Computed values

At the r²SCAN level, C54 TiSi2 (Fddd, orthorhombic) (at 300 K) shows a size of cubic forces relative to harmonic forces in per cent for classical thermal motion of 14, a four-phonon share of heat-carrying phonon scattering in per cent of 15 and a Wigner coherence term as a percentage of total κL of 1.

According to GGA-PBEsol, the intermetallic Sc4Co2Cu(0001) surface (R-3m, rhombohedral) (7.0 Å film) has a work function Φ of 2.85 eV.

According to r²SCAN, FrH2AsO4 (Fdd2, orthorhombic) has a V/N of 16.7 Å³ per atom.

At the r²SCAN level, the copper zinc manganese sulfide CuZn2MnS4 (I-42m, tetragonal) shows a Cu 3d partial density of states at the Fermi level per eV per Cu atom of 0.75, a Zn 3d partial density of states at the Fermi level per eV per Zn atom of 0.016, a Mn 3d partial density of states at the Fermi level per eV per Mn atom of 0.38 and a S 3p partial density of states at the Fermi level per eV per S atom of 0.40.

According to r2SCAN+rVV10, AgCuIn2Te4 (I-42m) has an Ag-projected ⟨ωph⟩ of 81 cm⁻¹, a Cu-projected ⟨ωph⟩ of 125 cm⁻¹, an In-projected ⟨ωph⟩ of 114 cm⁻¹ and a Te-projected ⟨ωph⟩ of 112 cm⁻¹.

At the r²SCAN level, the yttrium tungsten oxide Y2WO6 (P42/mnm, tetragonal) shows a r2SCAN band gap without spin-orbit coupling of 3.09 eV.

At the r2SCAN+rVV10 with HSE06 band edges level, a cadmium-on-mercury antisite (Cd_Hg) in mercury cadmium sulfide HgCd2S3 (Cc, monoclinic) (in the growth that favours it most) shows an E_form at the VBM (q = +2) of 0.89 eV and an E_form at the VBM (q = 0) of -0.09 eV.

According to r2SCAN+rVV10, I4/mmm KAgO(110) on an Immm CsS(101) substrate has a work of separation (WoS) of 0.35 J m-2, a d_min (film–substrate) of 2.84 Å and an interface dipole (ID) of 0.77 eV.

According to r2SCAN+rVV10 with HSE06 band edges, a P-4m2 Ga2AsP(100) [zincblende (110)]/P-4m2 HgCdTe2(100) [zincblende (110)] stack has a valence band offset ΔEv (positive if lower in HgCdTe2) of -0.21 eV and a conduction band offset ΔEc (positive if lower in HgCdTe2) of 1.12 eV.

According to r2SCAN+DMFT at 600 K with a fixed double counting, Co3Pt (Pm-3m) (double counting: fixed, bands: r2scan, kelvin: 600) has a DMFT magnetic-ion character of the band-edge states (lesser of the two edge values, 0 if there is no gap or a broad band defines it) of 0.00 %.

At the r²SCAN level, Li7Pb2 (P-3m1) shows a Pb 6s partial density of states at the Fermi level per eV per Pb atom of 0.011 and a Pb 6p partial density of states at the Fermi level per eV per Pb atom of 0.84.

At the HSE06 + spin-orbit coupling level, hole transport in strontium bismuth oxide Sr2Bi2O5 (P21/m, monoclinic) shows a thermoelectric power at 900 K and a carrier density of 1e+18 cm⁻³ of 751 μV/K, a thermoelectric power at 900 K and a carrier density of 1e+19 cm⁻³ of 552 μV/K, a thermoelectric power at 900 K and a carrier density of 1e+20 cm⁻³ of 355 μV/K and a thermoelectric power at 900 K and a carrier density of 1e+21 cm⁻³ of 166 μV/K.

According to r2SCAN+rVV10, GeBr2F10 (P21/c, monoclinic) has an average on-site harmonic force constant for germanium of 577 N/m, an average on-site harmonic force constant for bromine of 360 N/m and an average on-site harmonic force constant for fluorine of 153 N/m.

According to HSE06 + spin-orbit coupling, hole transport in HgCuAgSiSe4 (I-4, tetragonal) has a thermoelectric power at 300 K and a carrier density of 1e+18 cm⁻³ of 518 μV/K, a thermoelectric power at 300 K and a carrier density of 1e+19 cm⁻³ of 326 μV/K, a thermoelectric power at 300 K and a carrier density of 1e+20 cm⁻³ of 162 μV/K and a thermoelectric power at 300 K and a carrier density of 1e+21 cm⁻³ of 78 μV/K.

At the r2SCAN+rVV10 level, I-42d CuInTe2(110) on R-3c In5Cl9(01-12) shows a work of separation (WoS) of 0.261 J m-2, a d_min (film–substrate) of 2.65 Å and an interface dipole (ID) of 0.00584 eV.

According to r²SCAN, the strontium chromium nitride Sr2CrN3 (P-1, triclinic) has a vibrational Helmholtz energy A_vib at 50 K of 63 meV atom⁻¹, a vibrational Helmholtz energy A_vib at 100 K of 61 meV atom⁻¹, a vibrational Helmholtz energy A_vib at 200 K of 50 meV atom⁻¹, a vibrational Helmholtz energy A_vib at 298 K of 30 meV atom⁻¹, a vibrational Helmholtz energy A_vib at 600 K of -65 meV atom⁻¹ and a vibrational Helmholtz energy A_vib at 1000 K of -248 meV atom⁻¹.

According to SOGGA11, Ti3S4Se2 (P3m1, trigonal) has an electronic density of states near the Fermi level (within about 0.2 eV) of 0.229 states/eV per atom.

According to SevenNet-l3i5 (machine-learned potential), the strontium lead fluoride SrPbF6 (R-3, rhombohedral) has a B0 of 12 GPa.

According to r2SCAN+DMFT at 600 K with a fixed double counting, paramagnetic, columbite Nb2MnO6 (double counting: fixed, bands: r2scan, kelvin: 600) has a DMFT gap in the paramagnetic phase of 2.86 eV, a maximum single-axis long-lived local moment of the paramagnetic phase from DMFT of 4.76 μB and a largest instantaneous local magnetic moment along one axis from DMFT of 4.79 μB.

According to r²SCAN, the barium neodymium oxide BaNd2O4 (Pnma, orthorhombic) has a ratio of bulk modulus to shear modulus of 2.01, a speed of longitudinal sound waves of 5.00 km s⁻¹, a transverse sound velocity of 2.74 km s⁻¹, a mean acoustic wave velocity of 3.05 km s⁻¹, a Debye temperature of 352 K and a minimum lattice thermal conductivity of 0.87 W/(m·K).

At the r²SCAN level, Zr2PdZn3 (Fmmm) shows a shear modulus of elasticity of 47.3 GPa, a Young's modulus of elasticity of 125 GPa, a Poisson's ratio σ of 0.32, a ρ of 8.05 g cm⁻³, an inverse volume compressibility of 116 GPa and a universal anisotropy factor AU of 0.83.

At the r2SCAN with HSE06's shift level, a-AlHfLaSiOx (Al:Hf:La:Si = 50:25:20:5) (remark: a learned potential made the glass) shows a theoretical Tauc band gap of 5.850 eV and a n at 633 nm of 1.859.

At the GGA-PBEsol level, Ta2WCo9 (R3m) (+1.5% biaxial strain in the (10-10) plane, other dimensions held) shows an electronic density of states near the Fermi level (within about 0.4 eV) of 1.028 states/eV per atom, an elastic strain energy of 10.22 meV atom⁻¹ and an avg. in-plane stress (+ = tension) of 9.406 GPa.

According to r2SCAN+rVV10, Ce2RbSbS8 (Cm, monoclinic) has a Vzz(Rb) of 2.28 ×10²¹ V/m², an asymmetry parameter of the electric field gradient at Rb of 0.69, a magnitude of the Rb quadrupole coupling constant of 7.37 MHz, a highest zero-field quadrupole resonance frequency of the Rb nuclei of 3.97 MHz, a Vzz(Ce) of 7.64 ×10²¹ V/m² and an asymmetry parameter of the electric field gradient at Ce of 0.61.

At the HSE06 + spin-orbit coupling level, intermetallic LaPdBi (F-43m, cubic) shows an intrinsic thermopower at 300 K with a scattering rate proportional to the density of states of 398 μV/K, an intrinsic thermopower at 600 K with a scattering rate proportional to the density of states of 211 μV/K and an intrinsic thermopower at 900 K with a scattering rate proportional to the density of states of 147 μV/K.

According to GGA-PBEsol, intermetallic NaMgBi (F-43m, cubic) has a lowest zone-center optical phonon frequency (negative if imaginary) of 160.5 cm⁻¹.

According to r2SCAN+rVV10, intermetallic Mg4IrPdIn2 (P-6m2, hexagonal) (on the lattice of Mg4IrNiIn2) has an electronic density of states near the Fermi level (within about 0.2 eV) of 0.470 states/eV per atom.

According to HSE12s, NiMnSe2O8 (P-3m1, trigonal) (remark: not the ground state) has a B0 of 95 GPa.

At the r²SCAN level, intermetallic Sc2MoRh9 (P4/mmm, tetragonal) shows an average Bader charge of Sc of 1.60 e, an average Bader charge of Mo of 1.07 e and an average Bader charge of Rh of -0.47 e.

According to r²SCAN, SrLaTa2O3N3 (P1) has an E above hull of 44 meV atom⁻¹, a cohesive energy Ec of 6.87 eV per atom, a ρ of 8.52 g cm⁻³ and a formation energy with SOC of -2.417 eV per atom.

At the r²SCAN level, intermetallic W3Mo (Fm-3m, cubic) shows a real part of the dielectric function at 633 nm of 3.3 and an Im(ε) at 633 nm of 26.

According to r²SCAN, intermetallic Hf2Ir3Pt3 (Pmmm, orthorhombic) has a density of states at the Fermi energy including spin-orbit interaction of 0.49 per eV per atom and a cohesive energy with SOC of 6.80 eV per atom.